Compound; System; Functional; Remark; Result
amorphous La2O3; Ce on La's site; DFT-HSE06; "this method failed its lab check; a learned potential made the glass; the carrier often lies away from the defect"; std. dev. of the 0/-1 charge transition level (above VBM, over sites) 0.19 eV
a-Al0.5N0.5; Cl in an interstitial position; DFT-HSE06; "this method failed its lab check in oxides; a learned potential made the glass"; "std. dev. of the +1/0 charge transition level (above VBM, over sites) 0.22 eV; std. dev. of the 0/-1 charge transition level (above VBM, over sites) 0.37 eV; std. dev. of the +1/-1 charge transition level (above VBM, over sites) 0.29 eV"
a-O0.6667Ti0.3333; La dopant on a Ti site; DFT-HSE06; "this method failed its lab check; a learned potential made the glass"; std. dev. of the 0/-1 charge transition level (above VBM, over sites) 0.15 eV